Co2S (Cmcm), at 4 GPa by PBEsol+DMFT -> maximum PM-phase persistent d-shell moment 0.299 Bohr magnetons, maximum instantaneous local moment of a d shell 1.491 Bohr magnetons, effective mass enhancement 1.608
Cu2CaO3 (Pmmn), (001) in-plane biaxial strain of -1% by PBEsol+DMFT -> maximum PM-phase persistent d-shell moment 0.818 Bohr magnetons, maximum instantaneous local moment of a d shell 0.929 Bohr magnetons
cubic FeBaO3, Ni_Fe, 1 of 7 replaced by PBEsol+DMFT -> maximum PM-phase persistent d-shell moment 3.527 Bohr magnetons, maximum instantaneous local moment of a d shell 3.716 Bohr magnetons
CoHf3O (Cmcm) by PBEsol+DMFT -> maximum PM-phase persistent d-shell moment 0.123 Bohr magnetons, maximum instantaneous local moment of a d shell 1.445 Bohr magnetons, effective mass enhancement 1.117
Hf3Nb3Pt2 (Pmm2) by PBEsol+DMFT -> maximum PM-phase persistent d-shell moment 0.127 Bohr magnetons, maximum instantaneous local moment of a d shell 1.747 Bohr magnetons, effective mass enhancement 1.070
CuCa2O3 (Immm), -1% [100] uniaxial strain by PBEsol+DMFT -> maximum PM-phase persistent d-shell moment 0.751 Bohr magnetons, maximum instantaneous local moment of a d shell 0.905 Bohr magnetons
Co4Fe (R-3m), at the lattice parameters of IrCo4 by PBEsol+DMFT -> maximum PM-phase persistent d-shell moment 2.121 Bohr magnetons, maximum instantaneous local moment of a d shell 2.558 Bohr magnetons
FeZr5Sb3 (P63/mcm), Bi_Sb, 1 of 12 replaced by PBEsol+DMFT (remark: doubtful: the cell may not be fully relaxed) -> maximum PM-phase persistent d-shell moment 1.022 Bohr magnetons
CrAgP2S6 (P2/c), +2.4% strain along [001], no Poisson relaxation by PBEsol+DMFT (remark: not the ground state) -> maximum PM-phase persistent d-shell moment 3.170 Bohr magnetons, maximum instantaneous local moment of a d shell 3.372 Bohr magnetons
VTaC2 (Pmmn) by PBEsol+DMFT -> maximum PM-phase persistent d-shell moment 0.191 Bohr magnetons, maximum instantaneous local moment of a d shell 1.766 Bohr magnetons, effective mass enhancement 1.178
orthorhombic CuGeO3, under +3% shear between [001] and [100] by PBEsol+DMFT -> maximum PM-phase persistent d-shell moment 0.881 Bohr magnetons, maximum instantaneous local moment of a d shell 0.949 Bohr magnetons
TiAl3-type Pt3V, Ni_Pt (site 1 of 2), 1 of 24 replaced by PBEsol+DMFT -> maximum PM-phase persistent d-shell moment 0.722 Bohr magnetons, maximum instantaneous local moment of a d shell 2.004 Bohr magnetons
Cu15Ni (P-6m2) by PBEsol+DMFT -> maximum PM-phase persistent d-shell moment 0.110 Bohr magnetons, maximum instantaneous local moment of a d shell 0.966 Bohr magnetons, effective mass enhancement 1.112
VPtTe4 (P2/m) by PBEsol+DMFT -> maximum PM-phase persistent d-shell moment 2.028 Bohr magnetons, maximum instantaneous local moment of a d shell 2.538 Bohr magnetons
Pd4Mn2SiGe (C2/m), SL with (m, n) = (2, 2) by PBEsol+DMFT -> maximum PM-phase persistent d-shell moment 3.806 Bohr magnetons, maximum instantaneous local moment of a d shell 3.901 Bohr magnetons
Ti2Si (I4/mcm) by PBEsol+DMFT -> maximum PM-phase persistent d-shell moment 0.094 Bohr magnetons, maximum instantaneous local moment of a d shell 1.646 Bohr magnetons, effective mass enhancement 1.173
CoIrLu2 (P4/mmm), at the lattice parameters of Sc2IrCo by PBEsol+DMFT -> maximum PM-phase persistent d-shell moment 0.306 Bohr magnetons, maximum instantaneous local moment of a d shell 1.428 Bohr magnetons, effective mass enhancement 1.480
InMnRh2 (P4/mmm) by PBEsol+DMFT -> maximum PM-phase persistent d-shell moment 3.988 Bohr magnetons, maximum instantaneous local moment of a d shell 4.088 Bohr magnetons
Zn4NiPt5 (P4/mmm) by PBEsol+DMFT -> maximum PM-phase persistent d-shell moment 0.472 Bohr magnetons, maximum instantaneous local moment of a d shell 1.043 Bohr magnetons, effective mass enhancement 1.674
RhFe4Cr (F-43m), Rh_Cr⁰, 24-atom supercell by PBEsol+DMFT -> maximum PM-phase persistent d-shell moment 1.509 Bohr magnetons, maximum instantaneous local moment of a d shell 2.662 Bohr magnetons
NiV (P4/mmm) by PBEsol+DMFT -> maximum PM-phase persistent d-shell moment 0.243 Bohr magnetons, maximum instantaneous local moment of a d shell 1.908 Bohr magnetons, effective mass enhancement 1.395
In3Pd2Sc3 (P-62m) by PBEsol+DMFT -> maximum PM-phase persistent d-shell moment 0.000 Bohr magnetons, maximum instantaneous local moment of a d shell 0.750 Bohr magnetons
FeNb8S9 (R3m), far configuration by PBEsol+DMFT -> maximum PM-phase persistent d-shell moment 2.535 Bohr magnetons, maximum instantaneous local moment of a d shell 2.730 Bohr magnetons
NiPtFe2 (R-3m) by PBEsol+DMFT -> maximum PM-phase persistent d-shell moment 2.342 Bohr magnetons, maximum instantaneous local moment of a d shell 2.650 Bohr magnetons